Calculated properties

Q: What does G0W0 from PBEsol give for Ti3Co4Zn (space group #166) (start: PBEsol)?
A: The excited-electron lifetime at 2 eV from one-shot GW on top of PBEsol is 5.0 fs, the electron λ_inel (2 eV, G₀W₀ on PBEsol) is 0.9 nm, the PBEsol+G0W0 quasiparticle lifetime of holes 2 eV below the Fermi level is 4.3 fs, the PBEsol+G₀W₀ inelastic mean free path (IMFP) of 2 eV holes is 0.53 nm and the electron λ_inel (5 eV, G₀W₀ on PBEsol) is 0.9 nm.